Q: What does PBEsol give for NaO2Cl [C2/c, #15]?
A: The lowest ω_opt(Γ) (< 0 if imaginary) is 66.36 cm-1, the average electronic part of the relative permittivity is 2.682 and the n_avg (long-wavelength limit, mean over directions) is 1.638.

Task: estimate the HSE06 result for Pt(NH3)2(NO2)2 [C2/m].
Answer: calculated band gap Eg 3.75 eV

Q: What does HISS give for ordered InP0.2Sb0.8 [R3m, #160] (ε_biax = -1.5% in the (0001) plane)?
A: The strain-induced change in total energy is 5.136 meV per atom and the average in-plane stress (σxx + σyy)/2 (tensile > 0) is -1.735 GPa.

Task: estimate the rVV10 result for Ni3In [Pm-3m] (+5.4% shear strain between [110] and [001]).
Answer: electronic density of states near the Fermi level (within about 0.2 eV) 1.022 states/eV per atom, average electron speed at the Fermi level 2.278 10⁵ m/s, spin polarisation in the vicinity of the Fermi level -51.49 %, largest on-site spin moment 0.261 Bohr magnetons, strain-induced change in total energy 11.00 meV per atom and shear component of the stress tensor 4.906 GPa